According to PBEsol, L12 ZrPt3 (Pm-3m) has a lowest optical phonon at the zone centre (negative if imaginary) of 118.1 cm⁻¹, a mean linear thermal expansion coefficient at 300 K of 7.831 10⁻⁶/K, a mean Grüneisen parameter at 300 K of 2.365, a heat capacity at constant pressure at 300 K of 97.92 J/(mol K) and an entropy at 298.15 K of 148.36 J/(mol K).
At the r2SCAN level, HfMnAs (Pnma) shows an energy above hull of 5 meV/atom, a cohesive energy of 4.92 eV/atom, a states at Fermi level of 0.56 per eV per atom, an unenhanced Sommerfeld coefficient of 3.99 mJ/(mol K²), a density of 10.71 g/cm³ and a formation energy with spin-orbit coupling of -0.763 eV/atom.
At the r²SCAN+rVV10 level, melt-quenched amorphous 46Ga2O3·54ZnO (remark: a learned potential made the glass) shows a vibrational entropy at 300 K of 2.50 k_B per atom and a zero-point energy of 67.0 meV/atom.
At the PET-MAD, harmonic, on a structure that the potential relaxed and DFT didn't level, Ga2O2(SeO3) (P-1) shows a ratio of the lowest phonon gap's upper edge to its lower (1 if there is no gap) by a learned potential of 1.02, a zero-point energy by a learned potential of 69.7 meV per atom and a vibrational entropy at 298 K by a learned potential of 156.8 J/(mol K).
At the r2SCAN level, Pd5AgAu6 (Cmmm) shows an energy above hull of 8 meV/atom, a cohesive energy of 3.77 eV/atom, a states at Fermi level of 0.35 per eV per atom, an unenhanced Sommerfeld coefficient of 10.0 mJ/(mol K²), a density of 15.44 g/cm³ and a formation energy with spin-orbit coupling of -0.117 eV/atom.
At the PBEsol+DMFT level, PdInF6 (P21/c) shows an electronic heat capacity coefficient γ of 12.432 mJ/(mol K²).
At the r2SCAN level, ScCu4P2 (R-3m) shows an energy above hull of 62 meV/atom, a cohesive energy of 4.26 eV/atom, a states at Fermi level of 0.18 per eV per atom, an unenhanced Sommerfeld coefficient of 2.87 mJ/(mol K²) and a density of 6.40 g/cm³.
At the r2SCAN level, BeZnSi2P4 (I-4) shows an isochoric heat capacity (50 K) of 20.0 J/(mol K), an isochoric heat capacity (100 K) of 61.6 J/(mol K), an isochoric heat capacity (200 K) of 125.6 J/(mol K), an isochoric heat capacity (298 K) of 158.4 J/(mol K), an isochoric heat capacity (600 K) of 187.2 J/(mol K) and an isochoric heat capacity (1000 K) of 195.2 J/(mol K).